At the LDA level, NbMo2 (Cmcm) (at 6 GPa) shows a D(E) averaged from about 0.2 eV below to about 0.2 eV above EF of 0.521 states/eV per atom. According to AM05, Zr2AuCd (P4mm) has a D(E) averaged from about 0.2 eV below to about 0.2 eV above EF of 0.417 states/eV per atom and an average band velocity magnitude at EF of 4.598 10⁵ m/s.